First-principles data

[r2SCAN] L12 PuPd3 (space group Pm-3m) (remark: not the ground state): net magnetic moment = 0.00 μB/formula unit
[r2SCAN] Po1 Sc1 (space group R-3m): total spin moment = 0.00 μB/formula unit
[r2SCAN] Cs1 O3 Sb1 (space group R-3): total magnetic moment per formula unit = 0.00 μB
[HSEsol] Se1 Te4 Zn5 (space group I-4): net moment per formula unit = 0.00 μB
[PBEsol] Ce1 La1 Sb2 Te2 (space group P4mm) (remark: another spin order may be lower): total spin moment per formula unit = 0.58 μB
[HSE06] VMoBr6 (space group P-31m) (remark: another spin order may be lower): net moment per formula unit = 5.00 μB
[AM05] Co4 Ta1 W1 (space group Cmmm) (remark: another spin order may be lower): magnetic moment per formula unit = 1.95 μB
[r2SCAN+SOC] Cu1 Ni2 (space group P-3m1): net moment = 1.22 μB/formula unit
[PBE] Ba2 Co1 Mn1 O5 (space group P4/mmm) (remark: another spin order may be lower): net moment per formula unit = 6.34 μB
[r2SCAN+rVV10] K3InAs2 (space group Ibam): total spin moment = 0.00 μB/formula unit
[r2SCAN+rVV10] Tl2HfI6 (space group P4/mnc): total spin moment = 0.00 μB/formula unit
[r2SCAN+U] Mn1 O7 Sr3 Ti1 (space group Cmcm): total spin moment per formula unit = 0.00 μB